r2SCAN run on YSc3Rh (space group Pmmn) finished: density of electronic states at εF = 0.98 per eV per atom
r2SCAN run on Au3BaPdPt (space group No. 187) finished: density of electronic states at εF = 0.27 per eV per atom
r2SCAN run on Al2Cr3Mn (space group No. 99) finished: density of electronic states at εF = 0.44 per eV per atom
r2SCAN run on Cu2La3Sn7 (space group No. 65) finished: density of electronic states at εF = 0.42 per eV per atom
r2SCAN run on Zr2TiNbN (space group P4/mmm) finished: density of electronic states at εF = 0.61 per eV per atom
r2SCAN run on Au3PdSn4Sr2 (space group No. 115) finished: density of electronic states at εF = 0.43 per eV per atom
r2SCAN run on ScCoRhSn (space group F-43m) finished: density of electronic states at εF = 0.28 per eV per atom
r2SCAN+rVV10 run on Ba2CuZrS5 (space group Cmc21) finished: density of electronic states at εF = 0.40 per eV per atom
r2SCAN+rVV10 run on Bi3La7N2 (space group No. 139) finished: density of electronic states at εF = 0.82 per eV per atom
r2SCAN run on B2MgRu2 (space group No. 127) finished: density of electronic states at εF = 0.39 per eV per atom
r2SCAN+rVV10 run on ordered In3.5Ga0.5Bi (space group No. 15) finished: density of electronic states at εF = 0.40 per eV per atom
r2SCAN run on Sm5Ru2 (space group C2/c) finished: density of electronic states at εF = 0.79 per eV per atom
r2SCAN run on YIrGa4 (space group Pmma) finished: density of electronic states at εF = 0.28 per eV per atom
r2SCAN run on Mo7Ti (space group No. 123) finished: density of electronic states at εF = 0.49 per eV per atom
r2SCAN run on BaCaSn6 (space group P-6m2) finished: density of electronic states at εF = 0.38 per eV per atom
r2SCAN run on Y3RhCu2 (space group P-3m1) finished: density of electronic states at εF = 0.68 per eV per atom
r2SCAN run on ordered RuGa0.5Al0.5 (space group No. 123) finished: density of electronic states at εF = 0.84 per eV per atom
r2SCAN run on FeGa2Ti8 (space group No. 71) finished: density of electronic states at εF = 0.61 per eV per atom
r2SCAN run on CCoMgRh2 (space group No. 123) finished: density of electronic states at εF = 0.38 per eV per atom
r2SCAN run on In2La5Ru (space group No. 55) finished: density of electronic states at εF = 0.91 per eV per atom
r2SCAN run on Nb4Ta5Ti (space group No. 123) finished: density of electronic states at εF = 1.27 per eV per atom
r2SCAN run on Al2CuGaHf3Rh2 (space group No. 38) finished: density of electronic states at εF = 0.24 per eV per atom
r2SCAN+rVV10 run on BiI3Pb6Sb2 (space group No. 12) finished: density of electronic states at εF = 0.006 per eV per atom
r2SCAN run on CaMg2Ag (space group Cmcm) finished: density of electronic states at εF = 0.50 per eV per atom
r2SCAN run on Ti2NbNi2 (space group P4/mbm) finished: density of electronic states at εF = 0.73 per eV per atom
r2SCAN+U+rVV10 run on I5NiRb2 (space group No. 107) finished: density of electronic states at εF = 0.086 per eV per atom
r2SCAN run on In2LaMg3 (space group No. 71) finished: density of electronic states at εF = 0.22 per eV per atom
r2SCAN run on CaFe5P3 (space group No. 63) finished: density of electronic states at εF = 0.40 per eV per atom
r2SCAN run on CuGa12Y4 (space group No. 229) finished: density of electronic states at εF = 0.43 per eV per atom
r2SCAN run on Rh4SnZn3 (space group No. 166) finished: density of electronic states at εF = 0.30 per eV per atom
r2SCAN run on MgTiZn3 (space group No. 2) finished: density of electronic states at εF = 0.44 per eV per atom
r2SCAN run on NiTe (nickel monotelluride) (space group No. 160) finished: density of electronic states at εF = 0.53 per eV per atom